Simulation summary

Within r2SCAN+rVV10, LaY2As3 (space group Immm) is found to have an EFG Vzz (La) of -3.17 ×10²¹ V/m², a lanthanum electric field gradient (EFG) asymmetry parameter of 0.07, a size of the La NMR quadrupolar coupling CQ of 15.8 MHz, a frequency of the uppermost La NQR line of 3.38 MHz, an EFG Vzz (Y) of 1.46 ×10²¹ V/m² and an yttrium electric field gradient (EFG) asymmetry parameter of 0.01. Within DFT-r2SCAN, Zn7V3O12(SO4)(OH)3 (space group P63mc) is found to have an EFG Vzz (V) of -3.80 ×10²¹ V/m², a vanadium electric field gradient (EFG) asymmetry parameter of 0.60, a size of the V NMR quadrupolar coupling CQ of 4.78 MHz, a frequency of the uppermost V NQR line of 0.984 MHz, an EFG Vzz (H) of 4.09 ×10²¹ V/m² and a hydrogen electric field gradient (EFG) asymmetry parameter of 0.00. K2SiTe3O12 (space group R-3m) was studied in DFT-r2SCAN, where its EFG Vzz (Te) equals -16.3 ×10²¹ V/m² and its tellurium electric field gradient (EFG) asymmetry parameter equals 0.12. Within r2SCAN+rVV10, Zn(NH3)CO3 (space group Pna21) is found to have an EFG Vzz (Zn) of 4.23 ×10²¹ V/m², a zinc electric field gradient (EFG) asymmetry parameter of 0.84, a size of the Zn NMR quadrupolar coupling CQ of 12.5 MHz, a frequency of the uppermost Zn NQR line of 3.39 MHz, an EFG Vzz (C) of 2.92 ×10²¹ V/m² and a carbon electric field gradient (EFG) asymmetry parameter of 0.11. Within DFT-r2SCAN, Ta2FeRh9 (space group P4/mmm) is found to have an EFG Vzz (Ta) of -1.32 ×10²¹ V/m², a tantalum electric field gradient (EFG) asymmetry parameter of 0.00, a size of the Ta NMR quadrupolar coupling CQ of 101 MHz, a frequency of the uppermost Ta NQR line of 21.7 MHz, an EFG Vzz (Fe) of 0.70 ×10²¹ V/m² and an iron electric field gradient (EFG) asymmetry parameter of 0.00. Sr3LaY3Te8 (space group R-3m) was studied in r2SCAN+rVV10, where its EFG Vzz (Sr) equals 0.93 ×10²¹ V/m², its strontium electric field gradient (EFG) asymmetry parameter equals 0.26, its size of the Sr NMR quadrupolar coupling CQ equals 6.85 MHz, its frequency of the uppermost Sr NQR line equals 1.14 MHz, its EFG Vzz (La) equals 0.43 ×10²¹ V/m² and its lanthanum electric field gradient (EFG) asymmetry parameter equals 0.00. Within DFT-r2SCAN, AgCuAl2S4 (space group I-42m) is found to have an EFG Vzz (Al) of 0.90 ×10²¹ V/m², an aluminum electric field gradient (EFG) asymmetry parameter of 0.00, a size of the Al NMR quadrupolar coupling CQ of 3.17 MHz, a frequency of the uppermost Al NQR line of 0.952 MHz, an EFG Vzz (S) of -6.04 ×10²¹ V/m² and a sulfur electric field gradient (EFG) asymmetry parameter of 0.71. Within DFT-r2SCAN, CaLaPd2Pt6B2 (space group P6/mmm) is found to have an EFG Vzz (B) of -0.44 ×10²¹ V/m² and a boron electric field gradient (EFG) asymmetry parameter of 0.00. SrCa2AsN (space group P4/mmm) was studied in DFT-r2SCAN, where its EFG Vzz (N) equals -0.64 ×10²¹ V/m², its nitrogen electric field gradient (EFG) asymmetry parameter equals 0.00, its size of the N NMR quadrupolar coupling CQ equals 0.316 MHz and its frequency of the uppermost N NQR line equals 0.237 MHz. Sc4Ir3Ga (space group P4/mmm) was studied in DFT-r2SCAN, where its EFG Vzz (Sc) equals 1.54 ×10²¹ V/m², its scandium electric field gradient (EFG) asymmetry parameter equals 0.98, its size of the Sc NMR quadrupolar coupling CQ equals 8.22 MHz, its frequency of the uppermost Sc NQR line equals 1.58 MHz, its EFG Vzz (Ga) equals 0.11 ×10²¹ V/m² and its gallium electric field gradient (EFG) asymmetry parameter equals 0.00. Within DFT-r2SCAN, AgAu2 (space group Pnma) is found to have an EFG Vzz (Ag) of -1.14 ×10²¹ V/m² and a silver electric field gradient (EFG) asymmetry parameter of 0.24. Li4CeY3S8 (space group R-3m) was studied in DFT-r2SCAN, where its EFG Vzz (Y) equals 1.37 ×10²¹ V/m² and its yttrium electric field gradient (EFG) asymmetry parameter equals 0.30.